Simulation summary

Within SCAN, L12 Tl3Y is found to have a cell volume V (4 atoms) of 103.4 Å³.
Within PET-OMAD-S (machine-learned potential), cubic AlYScMg in F-43m is found to have a unit cell volume (16 atoms) of 356.0 Å³.
Within r2SCAN+rVV10, Cs2(N3)Br in P4/mbm is found to have a cell volume V of 320.0 Å³, a number of formula units Z of 2 and a volume per atom of 26.67 Å³.
Within PET-OMat-S (machine-learned potential), Ti3Fe2Ag in P4/mmm is found to have a volume of the unit cell (6 atoms) of 86.56 Å³.
Within PET-MAD-S 1.6+D3(BJ) (machine-learned potential), cubic RaF2 in Fm-3m is found to have a cell volume V of 267.8 Å³ and a number of atoms in the cell of 12.
trigonal Zn2CaP2 in P-3m1 was studied in r2SCAN+rVV10, where its cell volume (5 atoms) equals 93.95 Å³ and its volume per atom equals 18.79 Å³.
hexagonal Al2V in P6/mmm was studied in TM, where its volume of the conventional unit cell equals 43.14 Å³ and its number of atoms in the cell equals 3.
EuGe2-type CaSi2 was studied in LDA, where its unit cell volume (Z = 1) equals 60.77 Å³.
Within MACE-MPA-0 (machine-learned potential), BaPb2V6O18 in C2 is found to have a volume of the conventional unit cell of 874.7 Å³, a number of formula units Z of 2 and a volume per atom of 16.20 Å³.
Within PET-OMat-S (machine-learned potential), monoclinic SnSi5Ge3C3 in Cm is found to have a unit-cell volume of 393.4 Å³, a number of atoms in the cell of 24 and a volume per atom of 16.39 Å³.
AuBiOSe in P4/nmm was studied in r2SCAN+D3(BJ), where its cell volume V equals 149.4 Å³ and its number of formula units Z equals 2.
Within HSE06, rutile PdF2 in P42/mnm is found to have a volume of the unit cell (Z = 2) of 85.26 Å³.
Within PBE, Hf2ZrNbSe8 in P-4m2 is found to have a unit cell volume of 282.9 Å³ and a number of atoms in the cell of 12.
Within r2SCAN+U, triclinic Zr2CrO6 in P-1 is found to have a unit cell volume of 97.11 Å³ and a number of atoms in the cell of 9.
Cs3BiSbBr9 in P3m1 was studied in PET-OMAD-S (machine-learned potential), where its volume of the conventional unit cell equals 523.6 Å³ and its number of formula units Z equals 1.
monoclinic Co2FeTe4 in C2/m was studied in r2SCAN+rVV10 (remark: doubtful), where its volume of the conventional unit cell (14 atoms) equals 284.6 Å³ and its volume per atom equals 20.33 Å³.
Within PBEsol, rhombohedral Lu3Ca2N4 in R-3m is found to have a volume of the unit cell (hexagonal axes) of 430.1 Å³ and a number of formula units Z of 3.
Within PBEsol, rhombohedral CdSrO2 in R-3m is found to have a conventional cell volume (hexagonal axes) of 174.9 Å³ and a number of formula units Z of 3.
Within PBEsol, cubic HfPbO3 in Pm-3m is found to have a cell volume V of 70.22 Å³ and a number of atoms in the cell of 5.
Within HSE06, tetragonal CoKO2 in P4/nmm is found to have a unit-cell volume (8 atoms) of 115.0 Å³ and a volume per atom of 14.38 Å³.
Within PET-MAD-S 1.6 (machine-learned potential), rhombohedral ordered In0.6Ga0.2Al0.2P in R3m is found to have a unit-cell volume (hexagonal axes, 30 atoms) of 706.2 Å³.
monoclinic Ag2RbBrCl2 in P21/m was studied in r2SCAN+rVV10, where its conventional cell volume equals 330.2 Å³ and its number of formula units Z equals 2.
Within r2SCAN, monazite-type NdAsO4 is found to have a unit cell volume of 319.4 Å³ and a number of formula units Z of 4.
InAlO3 in Pm-3m was studied in AM05, where its volume of the unit cell equals 49.76 Å³, its number of atoms in the cell equals 5 and its volume per atom equals 9.952 Å³.